Simulation summary

* VCu (Pmma): PBEsol cell volume V 48.14 Å³, number of formula units Z 2
* tetragonal intermetallic TiNbPd6 (P4/mmm): r²SCAN unit cell volume (Z = 1) 120.7 Å³